{"formula": "SrBi2Sb", "sg": "P4/mmm", "xc": "r2SCAN+rVV10", "DOS at EF with SOC [per eV per atom]": 0.48}